DFT results

| crystal | symmetry | method | result |
|---|---|---|---|
| ZrAuInCl6 | No. 156 | SCAN | volume of the unit cell (9 atoms) 287.8 Å³; volume per atom 31.98 Å³ |
| CuAuO2 | No. 166 | r2SCAN | volume of the unit cell (hexagonal axes, Z = 3) 170.3 Å³ |
| Ga6Ni6Mg | No. 71 | r2SCAN | volume of the unit cell 339.0 Å³; number of atoms in the cell 26 |
| AuRbCl4 | No. 15 | PBE | volume of the unit cell (Z = 4) 786.7 Å³ |
| CsRb2ScP2O8 | P-3m1 | r2SCAN+D3(BJ)-ATM | volume of the unit cell 214.7 Å³; number of formula units Z 1 |
| AcBe2CsF8 | No. 148 | r2SCAN | volume of the unit cell (hexagonal axes, Z = 3) 601.6 Å³ |
| Rb3InBi2 | Ibam | r2SCAN | volume of the unit cell (24 atoms) 1116 Å³; volume per atom 46.52 Å³ |
| LaC8 | No. 191 | r2SCAN | volume of the unit cell 101.8 Å³; number of atoms in the cell 9; volume per atom 11.31 Å³ |
| RbKFe4S6 | Amm2 | r2SCAN | volume of the unit cell 567.1 Å³; number of atoms in the cell 24; volume per atom 23.63 Å³ |
| NbSc2SrO6 | No. 155 | MACE-MPA-0 (machine-learned potential) | volume of the unit cell (hexagonal axes, Z = 3) 392.3 Å³; volume per atom 13.08 Å³ |
| Mo2Ta | No. 139 | LDA | volume of the unit cell (Z = 2) 93.90 Å³; volume per atom 15.65 Å³ |
| SnSiO4 | Cc | PBEsol | volume of the unit cell 398.2 Å³; number of atoms in the cell 24 |
| 4H-ZnS | P63mc | PBEsol | volume of the unit cell 153.8 Å³; number of atoms in the cell 8 |
| ordered Sc0.5Al0.5N | No. 123 | PBEsol | volume of the unit cell 39.68 Å³; number of atoms in the cell 4; volume per atom 9.921 Å³ |
| Ga3Pd | No. 63 | r2SCAN | volume of the unit cell (16 atoms) 266.1 Å³ |
| InAl2PAs2 | Cm | PBEsol | volume of the unit cell 282.6 Å³; number of atoms in the cell 12; volume per atom 23.55 Å³ |
| C15 Ir2Gd | - | r2SCAN | volume of the unit cell 435.4 Å³; number of atoms in the cell 24 |
| SnZrS4 | No. 156 | PET-OMat-S+D3(BJ) (machine-learned potential) | volume of the unit cell (Z = 1) 134.2 Å³ |
| Ga4C | No. 215 | LDA | volume of the unit cell 75.46 Å³; number of atoms in the cell 5; volume per atom 15.09 Å³ |
| K2TaNbO6 | Cm | r2SCAN | volume of the unit cell (20 atoms) 257.0 Å³; volume per atom 12.85 Å³ |
| layered NbLiO2 | - | WC | volume of the unit cell 76.24 Å³; number of formula units Z 2 |
| Zr2NpBa3O9 | No. 164 | r2SCAN+U | volume of the unit cell 235.7 Å³; number of formula units Z 1; volume per atom 15.71 Å³ |
| Pb2CrGaO5 | Ima2 | PBE+U | volume of the unit cell 511.2 Å³; number of atoms in the cell 36 |
| ZnPtRhNb | No. 119 | PBEsol | volume of the unit cell 117.1 Å³; number of formula units Z 2 |